Formula & Space group & Method & Result \\
\hline
ScRh3C & #221 & LDA & volume of the conventional unit cell (5 atoms) 65.01 Å³ \\
RaCN2 & R-3m & r²SCAN & volume of the conventional unit cell (hexagonal axes) 265.7 Å³; number of formula units Z 3; volume per atom 22.14 Å³ \\
CaCu5-type LaNi5 & P6/mmm & GGA-PBE & volume of the conventional unit cell 86.22 Å³; number of atoms in the cell 6 \\
Re3Ni & #194 & r2SCAN+rVV10 & volume of the conventional unit cell (8 atoms) 107.7 Å³ \\
ZnAl2GeSb4 & I-42m & r2SCAN+rVV10 & volume of the conventional unit cell (16 atoms) 458.6 Å³; volume per atom 28.66 Å³ \\
K2Ni2US4 & #12 & r²SCAN & volume of the conventional unit cell (18 atoms) 383.4 Å³; volume per atom 21.30 Å³ \\
Lu4SeS3 & #221 & GGA-PBE & volume of the conventional unit cell 162.0 Å³; number of formula units Z 1 \\
KCdCl2Br & #123 & PET-OMat-S (machine-learned potential) & volume of the conventional unit cell 154.0 Å³; number of atoms in the cell 5; volume per atom 30.81 Å³ \\
LaCu3BeSi & P-6m2 & GGA-PBEsol & volume of the conventional unit cell 88.62 Å³; number of formula units Z 1 \\
Lu2Cu2Se3S & #4 & r²SCAN & volume of the conventional unit cell (16 atoms) 314.9 Å³; volume per atom 19.68 Å³ \\
Ga2VO4(AsO4) & #154 & r2SCAN+rVV10 & volume of the conventional unit cell (Z = 3) 499.0 Å³ \\
Sc3Au2Al4 & #12 & r²SCAN & volume of the conventional unit cell (18 atoms) 331.9 Å³; volume per atom 18.44 Å³ \\
Zr4Ru2N & Fd-3m & GGA-PBEsol & volume of the conventional unit cell 1844 Å³; number of formula units Z 16 \\
CsTi2Nb4Sb6 & #12 & r2SCAN+rVV10 & volume of the conventional unit cell 676.5 Å³; number of atoms in the cell 26 \\
ZrNF & #166 & r2SCAN+D4 & volume of the conventional unit cell (hexagonal axes, 18 atoms) 237.6 Å³ \\
Zn3SeTe2 & #44 & GGA-PBE & volume of the conventional unit cell 329.4 Å³; number of atoms in the cell 12 \\
ZrNiGe2 & #31 & PET-OMat-S (machine-learned potential) & volume of the conventional unit cell 132.5 Å³; number of atoms in the cell 8; volume per atom 16.57 Å³ \\
HfTaB2C & #160 & r²SCAN & volume of the conventional unit cell (hexagonal axes) 156.0 Å³; number of atoms in the cell 15 \\
In6Al3GaP2As8 & C2 & r²SCAN & volume of the conventional unit cell 1021 Å³; number of formula units Z 2 \\
Ti3CuZn2 & P4/mmm & r2SCAN+D3(BJ) & volume of the conventional unit cell 86.93 Å³; number of atoms in the cell 6 \\
Sr2TeI2 & #164 & r2SCAN+D3(BJ) & volume of the conventional unit cell 210.9 Å³; number of formula units Z 1 \\
ScTi10Pt2B18 & #65 & r²SCAN & volume of the conventional unit cell 593.3 Å³; number of atoms in the cell 62 \\
WPt2Cu & #47 & GGA-PBEsol & volume of the conventional unit cell (Z = 1) 56.91 Å³ \\
Pt & Fm-3m & AM05 & volume of the conventional unit cell (4 atoms) 59.60 Å³ \\